DFT results

| Crystal | Symmetry | Functional | Result |
|---|---|---|---|
| monoclinic Sr₃Cu₂Zn₄ | C2/m | DFT-r2SCAN | resistivity times mean free path along worst axis 31.6 ×10⁻¹⁶ Ω m² |
| Ca3RhAg2 | Cmmm | DFT-r2SCAN | resistivity times mean free path along worst axis 20.8 ×10⁻¹⁶ Ω m² |
| orthorhombic Y₇Ru₂Te₂ | Imm2 | DFT-r2SCAN | resistivity times mean free path along worst axis 84.6 ×10⁻¹⁶ Ω m²; spin polarisation of current -22 % |
| TiRh6Zn5 | Cmmm | DFT-r2SCAN | resistivity times mean free path along worst axis 15.6 ×10⁻¹⁶ Ω m² |